DFT (r2SCAN) run on TiVCrMn (space group P4mm, #99) finished: magnitude of the V quadrupole coupling constant = 0.135 MHz, highest V NQR frequency = 0.029 MHz, EFG tensor eigenvalue V_zz for Cr = 2.19 ×10²¹ V/m², Cr quadrupolar asymmetry parameter η_Q = 0.00, magnitude of the Cr quadrupole coupling constant = 7.94 MHz, highest Cr NQR frequency = 3.97 MHz